DFT results

## zinc-blende gallium bismuthide
r2SCAN+rVV10 results
remark: metallic, and in good metals electrons carry most of the heat
Pugh ratio (K/G): 1.84
longitudinal sound velocity vL: 3.25 km/s
shear wave velocity: 1.83 km/s
Debye sound velocity vD: 2.03 km/s
T_Debye: 192 K
amorphous limit of the lattice thermal conductivity: 0.38 W/m-K

## CaCr(PO4)2 (C2/m, #12)
r2SCAN+U results
Pugh ratio (K/G): 1.47
longitudinal sound velocity vL: 7.03 km/s
shear wave velocity: 4.20 km/s
Debye sound velocity vD: 4.64 km/s
T_Debye: 609 K
amorphous limit of the lattice thermal conductivity: 1.7 W/m-K

## Rb2Zr3OF12 (R-3m, #166)
r2SCAN results
Pugh ratio (K/G): 1.77
longitudinal sound velocity vL: 5.01 km/s
shear wave velocity: 2.84 km/s
Debye sound velocity vD: 3.16 km/s
T_Debye: 387 K
amorphous limit of the lattice thermal conductivity: 1.0 W/m-K

## Hf2Zr3In3 (Immm, #71)
r2SCAN results
remark: metallic, and in good metals electrons carry most of the heat
Pugh ratio (K/G): 2.24
longitudinal sound velocity vL: 4.27 km/s
shear wave velocity: 2.26 km/s
Debye sound velocity vD: 2.52 km/s
T_Debye: 268 K
amorphous limit of the lattice thermal conductivity: 0.62 W/m-K

## Y4Mg3Ir (P4/mmm, #123)
r2SCAN results
remark: metallic, and in good metals electrons carry most of the heat
Pugh ratio (K/G): 2.13
longitudinal sound velocity vL: 4.17 km/s
shear wave velocity: 2.24 km/s
Debye sound velocity vD: 2.50 km/s
T_Debye: 253 K
amorphous limit of the lattice thermal conductivity: 0.55 W/m-K

## C4H13Na5O16P2 (C2/c, #15)
r2SCAN+rVV10 results
Pugh ratio (K/G): 2.36
longitudinal sound velocity vL: 5.39 km/s
shear wave velocity: 2.81 km/s
Debye sound velocity vD: 3.14 km/s
T_Debye: 437 K
amorphous limit of the lattice thermal conductivity: 1.3 W/m-K

## Ag2BeSiS4 (I-4, #82)
r2SCAN results
Pugh ratio (K/G): 3.16
longitudinal sound velocity vL: 5.05 km/s
shear wave velocity: 2.38 km/s
Debye sound velocity vD: 2.68 km/s
T_Debye: 299 K
amorphous limit of the lattice thermal conductivity: 0.76 W/m-K

## MgCu2In (P63/mmc)
r2SCAN results
remark: metallic, and in good metals electrons carry most of the heat
Pugh ratio (K/G): 1.99
longitudinal sound velocity vL: 4.69 km/s
shear wave velocity: 2.57 km/s
Debye sound velocity vD: 2.87 km/s
T_Debye: 335 K
amorphous limit of the lattice thermal conductivity: 0.84 W/m-K

## Ni6InTe2 (I4mm, #107)
r2SCAN results
remark: metallic, and in good metals electrons carry most of the heat
Pugh ratio (K/G): 2.27
longitudinal sound velocity vL: 4.63 km/s
shear wave velocity: 2.44 km/s
Debye sound velocity vD: 2.73 km/s
T_Debye: 329 K
amorphous limit of the lattice thermal conductivity: 0.87 W/m-K

## Ba2Ni2Ga (R-3m, #166)
r2SCAN+rVV10 results
remark: metallic, and in good metals electrons carry most of the heat
Pugh ratio (K/G): 2.93
longitudinal sound velocity vL: 2.75 km/s
shear wave velocity: 1.33 km/s
Debye sound velocity vD: 1.50 km/s
T_Debye: 147 K
amorphous limit of the lattice thermal conductivity: 0.33 W/m-K

## BiTi4S8 (C2, #5)
r2SCAN results
Pugh ratio (K/G): 1.63
longitudinal sound velocity vL: 4.96 km/s
shear wave velocity: 2.88 km/s
Debye sound velocity vD: 3.20 km/s
T_Debye: 342 K
amorphous limit of the lattice thermal conductivity: 0.77 W/m-K

## Ca4Au3Si (Pmm2, #25)
r2SCAN results
remark: metallic, and in good metals electrons carry most of the heat
Pugh ratio (K/G): 2.51
longitudinal sound velocity vL: 3.48 km/s
shear wave velocity: 1.77 km/s
Debye sound velocity vD: 1.99 km/s
T_Debye: 202 K
amorphous limit of the lattice thermal conductivity: 0.46 W/m-K

## La2MgPd2 (P4/mbm)
r2SCAN results
remark: metallic, and in good metals electrons carry most of the heat
Pugh ratio (K/G): 2.89
longitudinal sound velocity vL: 3.74 km/s
shear wave velocity: 1.82 km/s
Debye sound velocity vD: 2.05 km/s
T_Debye: 208 K
amorphous limit of the lattice thermal conductivity: 0.48 W/m-K

## VCuAl (P4/nmm, #129)
r2SCAN results
remark: metallic, and in good metals electrons carry most of the heat
Pugh ratio (K/G): 1.88
longitudinal sound velocity vL: 6.62 km/s
shear wave velocity: 3.69 km/s
Debye sound velocity vD: 4.11 km/s
T_Debye: 518 K
amorphous limit of the lattice thermal conductivity: 1.4 W/m-K

## UH4C8O6 (P-1, #2)
r2SCAN+rVV10 results
Pugh ratio (K/G): 2.24
longitudinal sound velocity vL: 3.58 km/s
shear wave velocity: 1.89 km/s
Debye sound velocity vD: 2.12 km/s
T_Debye: 279 K
amorphous limit of the lattice thermal conductivity: 0.81 W/m-K

## Zn2CoTeO6 (C2/c, #15)
r2SCAN+U results
Pugh ratio (K/G): 2.84
longitudinal sound velocity vL: 6.16 km/s
shear wave velocity: 3.01 km/s
Debye sound velocity vD: 3.39 km/s
T_Debye: 447 K
amorphous limit of the lattice thermal conductivity: 1.3 W/m-K

## BaIr2O6 (R3)
r2SCAN results
Pugh ratio (K/G): 1.99
longitudinal sound velocity vL: 4.51 km/s
shear wave velocity: 2.48 km/s
Debye sound velocity vD: 2.76 km/s
T_Debye: 330 K
amorphous limit of the lattice thermal conductivity: 0.85 W/m-K

## SrPdAs (I4_1md, #109)
r2SCAN results
remark: metallic, and in good metals electrons carry most of the heat
Pugh ratio (K/G): 2.27
longitudinal sound velocity vL: 4.30 km/s
shear wave velocity: 2.27 km/s
Debye sound velocity vD: 2.53 km/s
T_Debye: 264 K
amorphous limit of the lattice thermal conductivity: 0.60 W/m-K

## Pd8Al2S (C2/m)
r2SCAN results
remark: metallic, and in good metals electrons carry most of the heat
Pugh ratio (K/G): 4.35
longitudinal sound velocity vL: 4.63 km/s
shear wave velocity: 1.94 km/s
Debye sound velocity vD: 2.20 km/s
T_Debye: 266 K
amorphous limit of the lattice thermal conductivity: 0.79 W/m-K

## rock-salt neptunium monotelluride
r2SCAN+rVV10 results
remark: metallic, and in good metals electrons carry most of the heat
Pugh ratio (K/G): 2.02
longitudinal sound velocity vL: 3.27 km/s
shear wave velocity: 1.78 km/s
Debye sound velocity vD: 1.99 km/s
T_Debye: 189 K
amorphous limit of the lattice thermal conductivity: 0.39 W/m-K

## CaSc4Ag5 (P4/mmm, #123)
r2SCAN results
remark: metallic, and in good metals electrons carry most of the heat
Pugh ratio (K/G): 2.46
longitudinal sound velocity vL: 4.37 km/s
shear wave velocity: 2.25 km/s
Debye sound velocity vD: 2.51 km/s
T_Debye: 272 K
amorphous limit of the lattice thermal conductivity: 0.65 W/m-K

## Rh2CuSn2 (Pmma)
r2SCAN results
remark: metallic, and in good metals electrons carry most of the heat
Pugh ratio (K/G): 3.60
longitudinal sound velocity vL: 4.67 km/s
shear wave velocity: 2.10 km/s
Debye sound velocity vD: 2.37 km/s
T_Debye: 274 K
amorphous limit of the lattice thermal conductivity: 0.74 W/m-K

## C12H25Cl3CuN4 (R3)
r2SCAN+rVV10 results
Pugh ratio (K/G): 2.09
longitudinal sound velocity vL: 4.44 km/s
shear wave velocity: 2.40 km/s
Debye sound velocity vD: 2.68 km/s
T_Debye: 391 K
amorphous limit of the lattice thermal conductivity: 1.2 W/m-K

## LiAu3Sn4 (P6_3mc, #186)
r2SCAN results
remark: metallic, and in good metals electrons carry most of the heat
Pugh ratio (K/G): 3.15
longitudinal sound velocity vL: 3.25 km/s
shear wave velocity: 1.54 km/s
Debye sound velocity vD: 1.73 km/s
T_Debye: 181 K
amorphous limit of the lattice thermal conductivity: 0.44 W/m-K

## Pr21Fe8C12Bi7 (Fm-3m, #225)
r2SCAN results
remark: metallic, and in good metals electrons carry most of the heat
Pugh ratio (K/G): 1.50
longitudinal sound velocity vL: 4.11 km/s
shear wave velocity: 2.44 km/s
Debye sound velocity vD: 2.70 km/s
T_Debye: 283 K
amorphous limit of the lattice thermal conductivity: 0.62 W/m-K

## TiSnSe4 (C2/m)
r2SCAN+rVV10 results
remark: metallic, and in good metals electrons carry most of the heat
Pugh ratio (K/G): 1.96
longitudinal sound velocity vL: 3.23 km/s
shear wave velocity: 1.78 km/s
Debye sound velocity vD: 1.99 km/s
T_Debye: 204 K
amorphous limit of the lattice thermal conductivity: 0.45 W/m-K

## Ti2MnIr (P4/mmm, #123)
r2SCAN results
remark: metallic, and in good metals electrons carry most of the heat
Pugh ratio (K/G): 1.89
longitudinal sound velocity vL: 6.14 km/s
shear wave velocity: 3.42 km/s
Debye sound velocity vD: 3.81 km/s
T_Debye: 471 K
amorphous limit of the lattice thermal conductivity: 1.2 W/m-K

## Sc4Pt5Zn (P4/mmm, #123)
r2SCAN results
remark: metallic, and in good metals electrons carry most of the heat
Pugh ratio (K/G): 3.49
longitudinal sound velocity vL: 4.25 km/s
shear wave velocity: 1.93 km/s
Debye sound velocity vD: 2.18 km/s
T_Debye: 252 K
amorphous limit of the lattice thermal conductivity: 0.68 W/m-K

## SrCa2Cu2Ge2 (R-3m, #166)
r2SCAN results
remark: metallic, and in good metals electrons carry most of the heat
Pugh ratio (K/G): 1.42
longitudinal sound velocity vL: 4.20 km/s
shear wave velocity: 2.53 km/s
Debye sound velocity vD: 2.80 km/s
T_Debye: 291 K
amorphous limit of the lattice thermal conductivity: 0.63 W/m-K

## CsTbCdSe3 (Cmcm)
r2SCAN+rVV10 results
Pugh ratio (K/G): 1.51
longitudinal sound velocity vL: 3.01 km/s
shear wave velocity: 1.78 km/s
Debye sound velocity vD: 1.98 km/s
T_Debye: 187 K
amorphous limit of the lattice thermal conductivity: 0.37 W/m-K

## Sc4Pd3Al (P4/mmm, #123)
r2SCAN results
remark: metallic, and in good metals electrons carry most of the heat
Pugh ratio (K/G): 2.60
longitudinal sound velocity vL: 5.18 km/s
shear wave velocity: 2.61 km/s
Debye sound velocity vD: 2.93 km/s
T_Debye: 331 K
amorphous limit of the lattice thermal conductivity: 0.83 W/m-K

## Ti3V2O9 (C2/c)
r2SCAN+U results
Pugh ratio (K/G): 2.19
longitudinal sound velocity vL: 8.90 km/s
shear wave velocity: 4.74 km/s
Debye sound velocity vD: 5.29 km/s
T_Debye: 723 K
amorphous limit of the lattice thermal conductivity: 2.1 W/m-K